Zn2SiGeN4 (P2_1) / PET-MAD-S 1.6 (machine-learned potential) / volume of the conventional unit cell: 181.8 Å³ / number of formula units Z: 2 / volume per atom: 11.36 Å³
Nb6AlSn (Pm-3) / DFT (r2SCAN) / unit cell volume (8 atoms): 144.0 Å³
MnGeO4 (Cmmm) / PET-OMat-S (machine-learned potential) (remark: not the ground state) / cell volume (12 atoms): 116.6 Å³
Pb2ZrTiO6 (Amm2) / SevenNet-l3i5 (machine-learned potential) / unit cell volume (20 atoms): 287.3 Å³
Y2ZnGe2 (C2/m) / DFT (r2SCAN) / volume of the conventional unit cell: 419.6 Å³ / number of atoms in the cell: 20
GaSbO4 (C2/m) / CHGNet 0.3.0+D3(BJ) (machine-learned potential) / unit-cell volume (Z = 4): 306.5 Å³ / volume per atom: 12.77 Å³
Hf2Ti2IrCu (P4/mmm) / DFT-PBEsol / unit cell volume: 99.42 Å³ / number of formula units Z: 1
RuCuAl4 (I422) / PET-OMAD-S (machine-learned potential) / volume of the unit cell: 180.9 Å³ / number of atoms in the cell: 12
Ba2TeSe2S (P1) / DFT-PBEsol / unit cell volume: 197.2 Å³ / number of formula units Z: 1
Li2MgF4 (P4_122) / DFT (r2SCAN) / unit cell volume (Z = 4): 279.7 Å³
TbDyC4 (C2/m) / DFT (r2SCAN) / unit-cell volume: 167.3 Å³ / number of formula units Z: 2 / volume per atom: 13.94 Å³
Ca2LaCu (P4mm) / DFT (LDA) / conventional cell volume: 115.3 Å³ / number of atoms in the cell: 4
zabuyelite (Li2CO3) (C2/c) / hybrid DFT (HSE06) / volume of the unit cell (24 atoms): 234.7 Å³ / volume per atom: 9.780 Å³
Tl2Cd(TeO3)2 (C2/m) / r²SCAN+rVV10 / unit cell volume: 394.9 Å³ / number of formula units Z: 2
C10H10N2O6 (P2_1/c) / r²SCAN+rVV10 / volume of the conventional unit cell: 490.0 Å³ / number of formula units Z: 2 / volume per atom: 8.750 Å³
V4CH3 (R-3m) / DFT (r2SCAN) / unit-cell volume (hexagonal axes): 192.2 Å³ / number of formula units Z: 3 / volume per atom: 8.010 Å³
SnSiGe2 (R3m) / PET-MAD-S 1.6 (machine-learned potential) / cell volume (hexagonal axes, 12 atoms): 300.1 Å³
Sr2Pt(OH)2S2 (C2/m) / hybrid DFT (HSE06) / unit cell volume (18 atoms): 325.4 Å³
CoNiSn2 (Pnnm) / PET-OMat-S (machine-learned potential) / cell volume V: 138.7 Å³ / number of atoms in the cell: 8 / volume per atom: 17.34 Å³
eitelite Na2Mg(CO3)2 / HSEsol / conventional cell volume (hexagonal axes): 336.9 Å³ / number of atoms in the cell: 33
HgInPSe (R3m) / DFT (r2SCAN) / unit cell volume (hexagonal axes): 328.3 Å³ / number of formula units Z: 3 / volume per atom: 27.36 Å³
NaBiHf2O6 (Imm2) / vdW-DF3-opt1 / unit-cell volume: 262.2 Å³ / number of atoms in the cell: 20 / volume per atom: 13.11 Å³
CsClF2 (R-3m) / DFT (r2SCAN) / unit-cell volume (hexagonal axes, Z = 3): 351.8 Å³
Co3Ni2Cu (C2/m) / DFT (r2SCAN) / volume of the unit cell: 129.4 Å³ / number of formula units Z: 2